DFT (r2SCAN) run on Cs3NaTl2F9 (space group P-3m1) finished: unit-cell volume (15 atoms) = 284.5 Å³
DFT (r2SCAN) run on lithium peroxide (space group Pbca) finished: unit cell volume (16 atoms) = 139.8 Å³
DFT (r2SCAN) run on pyroxene LiGe2VO6 finished: cell volume (40 atoms) = 440.8 Å³
DFT (LDA) run on PbRbIClBr (space group Pmmm) finished: unit cell volume (Z = 1) = 197.6 Å³, volume per atom = 39.52 Å³
WC run on barium tellurite (space group P21/m) finished: unit cell volume = 182.4 Å³, number of atoms in the cell = 10, volume per atom = 18.24 Å³
DFT (PBEsol) run on TaGa (space group Cmmm) finished: unit cell volume (4 atoms) = 65.09 Å³
DFT (LDA) run on Ga3Ca (space group Pm-3m) finished: unit cell volume (Z = 1) = 74.20 Å³
DFT (PBEsol) run on SnGe6Si (space group I-4) finished: cell volume V = 379.7 Å³, number of formula units Z = 2, volume per atom = 23.73 Å³
DFT (LDA) run on YSbO2F2 (space group P-4m2) finished: volume of the unit cell (Z = 1) = 77.22 Å³
rev-vdW-DF2 run on PtTiS2Se2 (space group P3m1) finished: cell volume V = 121.2 Å³, number of formula units Z = 1
DFT (r2SCAN) run on WCd2ZnN4 (space group Pc) finished: volume of the conventional unit cell (16 atoms) = 228.5 Å³
DFT (PBE) run on Be2C (space group Fm-3m) finished: volume of the unit cell (Z = 4) = 81.31 Å³, volume per atom = 6.776 Å³
DFT (r2SCAN) run on Pd2Au3CuSn6 (space group C2/m) finished: conventional cell volume = 506.8 Å³, number of atoms in the cell = 24
PET-OMAD-S (machine-learned potential) run on Bi2Sn3Cd3AsSb3 (space group Cm) finished: volume of the conventional unit cell (Z = 2) = 815.0 Å³
MACE-MPA-0 (machine-learned potential) run on NaSO2 (space group P2/c) finished: unit-cell volume (Z = 4) = 259.3 Å³, volume per atom = 16.21 Å³
DFT (PBEsol) run on TaFeSn2O6 (space group Fm-3m) (remark: not the ground state) finished: volume of the conventional unit cell = 500.0 Å³, number of atoms in the cell = 40, volume per atom = 12.50 Å³
MACE-MPA-0 (machine-learned potential) run on MgZrN2 (space group R-3m) finished: cell volume (hexagonal axes) = 140.0 Å³, number of atoms in the cell = 12
revPBE run on NiLu (space group Pnma) finished: unit cell volume = 155.0 Å³, number of formula units Z = 4
PET-OMAD-S (machine-learned potential) run on Sc2InGa2N5 (space group C2/m) finished: cell volume V = 216.8 Å³, number of atoms in the cell = 20
DFT (PBEsol) run on rhombohedral antimony (space group R-3m) finished: volume of the unit cell (hexagonal axes) = 178.9 Å³, number of atoms in the cell = 6, volume per atom = 29.81 Å³
r²SCAN+rVV10 run on NaSbBr2Cl4 (space group P42/m) finished: volume of the conventional unit cell (Z = 2) = 439.4 Å³
DFT (r2SCAN) run on CuLiS4 (space group Pna21) finished: conventional cell volume = 407.5 Å³, number of atoms in the cell = 24
r²SCAN+rVV10 run on Ca3AsP (space group P21/c) finished: volume of the conventional unit cell (Z = 4) = 527.2 Å³
DFT (r2SCAN) run on Ta2SiB3 (space group Cmcm) finished: unit-cell volume = 248.2 Å³, number of atoms in the cell = 24